Computed values

Crystal	Symmetry	Method	States at the Fermi level [per eV per atom]
Ce2IrPdGe4 (cerium iridium palladium germanide)	Amm2, #38	DFT (r2SCAN)	0.62